DFT results

Crystal & Space group & Method & Conventional cell volume [Å³] & Number of atoms in the cell \\
\hline
trigonal Sr$_2$Zn$_3$ & P-3m1 & PBEsol+D3(BJ) & 135.3 & 5 \\